Calculated properties

[r2SCAN] LaY4Al2 (No. 166): electron occupation of the 3p subshell per aluminum atom = 2.3, centre of gravity of the occupied Al 3p states with respect to the Fermi energy = -1.60 eV
[r2SCAN] LaFeZnAl2 (No. 123): Néel point = 613 K, T_MF = 793 K, magnon band width = 342 meV, largest spin-wave velocity = 120 km/s